Computed values

monoclinic Sr5CaO6 in C2/m; rigid-ion Morse (force field); volume of the unit cell (24 atoms) 394.0 Å³
ZrTe2 in R-3m; BEEF-vdW; volume of the unit cell (hexagonal axes, Z = 3) 302.5 Å³; volume per atom 33.62 Å³
triclinic Li4CrW3O12 in P1; r2SCAN+U; unit cell volume 201.2 Å³; number of atoms in the cell 20
monoclinic Ag2CuInS4 in C2; PBEsol; unit cell volume (16 atoms) 341.0 Å³
trigonal CaCd2As2 in P-3m1; PBEsol+D3(BJ); volume of the unit cell (5 atoms) 111.9 Å³; volume per atom 22.38 Å³
orthorhombic Rb2PdTeSe in Imm2; PBEsol; volume of the conventional unit cell (Z = 2) 314.7 Å³; volume per atom 31.47 Å³
cubic MgRh2Tl in Fm-3m; r²SCAN; conventional cell volume (Z = 4) 258.1 Å³
Zn3InGaO6 in R3m; MACE-MPA-0 (machine-learned potential); conventional cell volume (hexagonal axes, Z = 3) 406.9 Å³